Crystal; Space group; System; Theory; Plasma frequency of the conduction electrons [eV]
Sn2MgLi2; No. 139; wavelength: 300, thickness: 10; PBE, from the optical spectrum; 6.80
Rb2C6H; No. 166; -; r²SCAN+rVV10, from the optical spectrum; 3.88
BaZn2Al2; P4/nmm; -; r²SCAN, from the optical spectrum; 5.23
Co4ScCaSi4; No. 123; -; r²SCAN, from the optical spectrum; 3.85
TlMg2; No. 62; -; r²SCAN, from the optical spectrum; 6.30
potarite (PdHg); P4/mmm; -; r²SCAN, from the optical spectrum; 6.70
Re2WZr; No. 225; -; r²SCAN, from the optical spectrum; 3.61
BaTh2Se4S2; Immm; -; r²SCAN+rVV10, from the optical spectrum; 4.06
In2LiSb; No. 123; -; r²SCAN, from the optical spectrum; 7.70
Mg7SrP; No. 107; -; r²SCAN, from the optical spectrum; 4.45
Sn2RhBaSb; No. 107; wavelength: 633, thickness: 10; PBEsol, from the optical spectrum; 3.32
Zn3F7; No. 119; -; r²SCAN+rVV10, from the optical spectrum; 1.68
Cs4Te2Cl3; No. 139; -; r²SCAN+rVV10, from the optical spectrum; 3.94
HgAuNa4; No. 97; wavelength: 633, thickness: 10; PBEsol, from the optical spectrum; 5.78
MoTaIn2S4; No. 187; -; r²SCAN, from the optical spectrum; 3.87
BiSbTe; No. 129; -; r²SCAN+rVV10, from the optical spectrum; 3.17
SnPd2Mg2; No. 166; wavelength: 633, thickness: 10; PBEsol, from the optical spectrum; 6.64
Al2Ni2Ca; No. 139; wavelength: 555, thickness: 10; PBEsol, from the optical spectrum; 5.67
NbHg3F6; No. 162; -; r²SCAN, from the optical spectrum; 5.63
RbBi; Pmma; -; r²SCAN, from the optical spectrum; 2.31
TaSeS; P63mc; wavelength: 633, thickness: 200; r²SCAN, from the optical spectrum; 3.21
AlCaB4; No. 191; -; r²SCAN, from the optical spectrum; 4.73
Rb2AuTl; I4/mmm; -; r²SCAN, from the optical spectrum; 2.55
Ba2AcNb7O17; P2/m; wavelength: 555, thickness: 200; r²SCAN, from the optical spectrum; 2.28